compound; space group; theory; remark; result
BaCdAlSi2; P3m1; MACE-MPA-0 (machine-learned potential); -; "unit cell volume (5 atoms) 131.9 Å³; volume per atom 26.37 Å³"
Zr2FePtSb2; I-42d; r2SCAN; -; "unit cell volume (Z = 4) 484.6 Å³; volume per atom 20.19 Å³"
NaZn5S5I; Pca21; r2SCANh; -; "cell volume (Z = 4) 1064 Å³; volume per atom 22.17 Å³"
Sr2AlOsO6; Cmmm, #65; r2SCAN; -; "conventional cell volume 462.4 Å³; number of atoms in the cell 40"
TaSbS5; I4mm, #107; PBE; -; "unit-cell volume 484.2 Å³; number of atoms in the cell 14; volume per atom 34.59 Å³"
SrMgAg2Zn2; P-3m1, #164; r2SCAN+SOC; -; "cell volume 130.0 Å³; number of atoms in the cell 6; volume per atom 21.66 Å³"
Na2ScTiO4; P2/m, #10; MACE-MPA-0 (machine-learned potential); -; "volume of the unit cell 91.84 Å³; number of formula units Z 1; volume per atom 11.48 Å³"
CsZnGaSb2; I-4m2, #119; HSE06; -; "unit-cell volume (10 atoms) 319.9 Å³; volume per atom 31.99 Å³"
In2Ga4PAs5; Pmm2, #25; r2SCAN; -; unit-cell volume (12 atoms) 289.1 Å³
corundum-type In2O3; R-3c; PBE; -; "volume of the unit cell (hexagonal axes) 397.5 Å³; number of atoms in the cell 30"
CeGa; Cmcm; PET-OMat-S (machine-learned potential); -; volume of the unit cell (Z = 4) 205.1 Å³
Zr4Ag; I4/mmm; MACE-MPA-0 (machine-learned potential); -; "conventional cell volume 221.5 Å³; number of atoms in the cell 10"
Sn3Pb2Si3; P3m1, #156; MS-B86bl; -; "unit cell volume 246.8 Å³; number of formula units Z 1"
InS; R3m, #160; r2SCAN+D3(BJ); -; unit cell volume (hexagonal axes, 12 atoms) 316.5 Å³
CoMg3ZnO5; Imm2, #44; PBE; -; "cell volume (Z = 2) 193.9 Å³; volume per atom 9.695 Å³"
NiSO4; Pnma; r2SCAN+U; -; unit cell volume (Z = 4) 264.2 Å³
V6CrGe; P3, #143; PBEsol; -; "cell volume V 309.4 Å³; number of atoms in the cell 24"
LaFe2AlO6; Imm2, #44; PBEsol; doubtful; "unit cell volume 203.4 Å³; number of formula units Z 2; volume per atom 10.17 Å³"
AlCu; Pmmn, #59; PET-OMat-S (machine-learned potential); -; "unit-cell volume 54.33 Å³; number of formula units Z 2"
PtGe2; Pnnm; PET-OMat-S (machine-learned potential); -; volume of the conventional unit cell (6 atoms) 109.2 Å³
Ag3Cu8AuO6; C2/m, #12; r2SCAN+U; -; "unit cell volume 521.6 Å³; number of formula units Z 2; volume per atom 14.49 Å³"
MnCo3Pd; Imm2, #44; PBEsol; doubtful; "unit-cell volume (Z = 2) 112.3 Å³; volume per atom 11.23 Å³"
SrZn2Sb2; P-3m1, #164; r2SCAN; -; unit-cell volume (5 atoms) 136.2 Å³
Heusler Ni2MnSi; -; r2SCAN; -; "unit-cell volume 181.6 Å³; number of atoms in the cell 16"